DFT results

With PBEsol, we obtain for YIrGa5 in P4/mmm a lowest zone-center optical phonon frequency (negative if imaginary) of 77.99 cm-1, a basal-plane resistivity due to electron-phonon scattering at room temperature of 16.47 μΩ-cm, a phonon-limited electrical resistivity ρ$_{c}$ at room temperature of 22.90 μΩ-cm, a λ$_{e}$-ph of 0.403 and an average distance an electron travels between collisions at room temperature of 9.057 nm.
With r²SCAN+rVV10 with HSE06 band edges, we obtain for P4mm PbTiO$_{3}$(100) contacted by R-3c Ti$_{2}$O$_{3}$(11-20) (remark: this method failed a lab check: a barrier's change between two metals on one substrate) an E$_{c}$ − E$_{F}$ at the interface of 0.237 eV and an E$_{F}$ − E$_{v}$ at the interface of 2.62 eV.
With r²SCAN, we obtain for Sc$_{4}$Mg$_{5}$Co$_{2}$ in P2/m, No. 10 a Sc-3d N(E$_{F}$) per eV per Sc atom of 0.98 and a Co-3d N(E$_{F}$) per eV per Co atom of 0.46.
Calculations on FeSn$_{4}$ in P4/mmm, No. 123 with r²SCAN yield a shear modulus of 37 GPa and an elastic modulus of 91 GPa.
With GAM, we obtain for Fe$_{6}$Cr$_{2}$MoMn$_{3}$ in Immm, No. 71 (remark: doubtful) a magnetic moment per atom of 1.40 μB/atom.
With r²SCAN+rVV10 with HSE06 band edges, we obtain for a R-3m Bi$_{2}$Te$_{3}$(0001)/R-3 ZnGeO$_{3}$(0001) junction a valence-band offset (film minus the substrate) of 1.86 eV and a conduction-band offset (film minus the substrate) of -2.34 eV.
Calculations on BaSn4 in Cmcm with r²SCAN yield a density of states at the Fermi level of 0.49 per eV per atom.
Calculations on CaPd$_{2}$Au$_{10}$ in Fmmm, No. 69 with r²SCAN yield a DOS at E$_{F}$ with SOC of 0.30 per eV per atom.
With r²SCAN+U, we obtain for CuRu$_{2}$O$_{6}$ in P4$_{2}$/mnm, No. 136 an electric field gradient V$_{zz}$ at Cu of 15.1 ×10²¹ V/m², an EFG asymmetry parameter η at the Cu site of 0.13, an absolute value of the nuclear quadrupole coupling constant of copper of 80.5 MHz, a Cu NQR frequency ν$_{NQR}$ (highest line) of 40.4 MHz, an electric field gradient V$_{zz}$ at Ru of 7.62 ×10²¹ V/m² and an EFG asymmetry parameter η at the Ru site of 0.56.
Calculations on an atomically thin sheet of SbSe$_{2}$ in R-3m, No. 166 (4 layers) with r²SCAN+D3(BJ) yield a cleavage energy E$_{cl}$ of 0.37 J/m².
Calculations on Ba$_{2}$MgZn$_{5}$ in P1, No. 1 with r²SCAN yield a 400–700 nm absorption cross section per volume of a sphere in water in the small-particle limit of 19 μm²/μm³ and a 700–1350 nm absorption cross section per volume of a sphere in water in the small-particle limit of 5.0 μm²/μm³.
Calculations on NbRu$_{3}$ in I4/mmm, No. 139 (-3.6% uniaxial strain along [001], other dimensions held) with MS1 yield a density of states N(E) averaged over approximately E$_{F}$ ± 0.2 eV of 0.994 states/eV per atom, a Fermi-surface average of v$_{F}$ of 4.712 10⁵ m/s, an energy relative to the unstrained structure of 27.45 meV/atom and a tension-positive uniaxial stress of -16.70 GPa.